Simulation summary

CF-type calcium monoaluminate by diffusion Monte Carlo on cohesion (with LDA's fixed nodes, against r²SCAN+rVV10) => DMC correction to E_coh -0.21 eV per atom
chalcopyrite magnesium silicon arsenide by diffusion Monte Carlo on cohesion (with LDA's fixed nodes, against r²SCAN) => DMC correction to E_coh -0.03 eV per atom
orthorhombic barium silicide by diffusion Monte Carlo on cohesion (with LDA's fixed nodes, against r²SCAN) => DMC correction to E_coh -0.18 eV per atom